Q: What does DFT-PBE give for In₂V₂O₃S₃ (space group C2, #5)?
A: The unit cell volume (Z = 2) is 341.0 Å³.

Q: What does DFT-r2SCAN give for La3NOS2 (space group C2/m)?
A: The unit cell volume (Z = 4) is 647.4 Å³ and the volume per atom is 23.12 Å³.

Q: What does rev-vdW-DF2 give for simple cubic Bi?
A: The unit cell volume is 34.63 Å³ and the number of atoms in the cell is 1.

Task: estimate the DFT (LDA) result for pyrite-type GeO₂.
Answer: unit cell volume (12 atoms) 101.7 Å³

Task: estimate the DFT-r2SCAN result for hexagonal YSi₂.
Answer: unit cell volume 57.30 Å³ and number of atoms in the cell 3

Q: What does DFT-PBEsol give for Ga₃PAs₂ (space group Immm, #71)?
A: The unit cell volume (12 atoms) is 215.0 Å³.

Task: estimate the r2SCAN+rVV10 result for C17H11N5O2 (space group P-1).
Answer: unit cell volume (70 atoms) 662.9 Å³ and volume per atom 9.470 Å³

Q: What does DFT-PBE give for In₄Sb₃As (space group P3m1, #156)?
A: The unit cell volume is 280.1 Å³ and the number of formula units Z is 1.

Q: What does DFT-PBEsol give for Pb₄SnSSe₄ (space group R3m, #160)?
A: The unit cell volume (hexagonal axes) is 822.0 Å³ and the number of formula units Z is 3.

Q: What does DFT (LDA) give for TaMoN₂ (space group P6̄, #174)?
A: The unit cell volume is 129.8 Å³ and the number of atoms in the cell is 12.

Q: What does PET-MAD-S 1.6 (machine-learned potential) give for GaAlPSb (space group Pmm2, #25)?
A: The unit cell volume (4 atoms) is 98.03 Å³.

Q: What does DFT-HSE06 give for RbIn₂BiI₆ (space group R3, #146)?
A: The unit cell volume (hexagonal axes, 30 atoms) is 1506 Å³.

Q: What does DFT-PBEsol give for omega-Ti?
A: The unit cell volume is 49.17 Å³ and the number of atoms in the cell is 3.

Q: What does DFT-PBEsol give for Ta2W2MoN5 (space group P3m1)?
A: The unit cell volume (Z = 1) is 102.6 Å³ and the volume per atom is 10.26 Å³.

Q: What does DFT-PBEsol give for Fe₂CoNi (space group P4mm, #99)?
A: The unit cell volume is 131.5 Å³, the number of formula units Z is 3 and the volume per atom is 10.96 Å³.

Task: estimate the r2SCAN+rVV10 result for ScTaO₃S (space group P1̄, #2).
Answer: unit cell volume (48 atoms) 646.1 Å³

Task: estimate the r2SCAN+rVV10 result for SiAs2 (space group P3).
Answer: unit cell volume 541.0 Å³ and number of atoms in the cell 24

Q: What does r2SCAN+rVV10 give for K₂GaAs₂ (space group P2₁/c, #14)?
A: The unit cell volume is 1233 Å³ and the number of atoms in the cell is 40.

Q: What does SevenNet-l3i5 (machine-learned potential) give for LaPb₂ (space group Cmmm, #65) (remark: doubtful: it relaxed to a cell whose proportions differ from the given one's by over 8%)?
A: The unit cell volume is 382.4 Å³, the number of atoms in the cell is 12 and the volume per atom is 31.87 Å³.

Task: estimate the MACE-MPA-0 (machine-learned potential) result for RhNi₂ (space group P3̄m1, #164).
Answer: unit cell volume 36.85 Å³ and number of formula units Z 1

Task: estimate the DFT-r2SCAN result for LiRhTiO₄ (space group Imma, #74).
Answer: unit cell volume 296.0 Å³ and number of formula units Z 4

Task: estimate the DFT (LDA) result for CdSn₃O₄ (space group P4mm, #99).
Answer: unit cell volume 129.1 Å³, number of formula units Z 1 and volume per atom 16.14 Å³

Q: What does r2SCANh give for Ga₂₄ZrSi₇C₈N₂₄ (space group Cm, #8)?
A: The unit cell volume is 1427 Å³, the number of formula units Z is 2 and the volume per atom is 11.15 Å³.

Task: estimate the r2SCAN+rVV10 result for In₂Se₃ (space group R3̄c, #167).
Answer: unit cell volume (hexagonal axes) 766.8 Å³ and number of formula units Z 6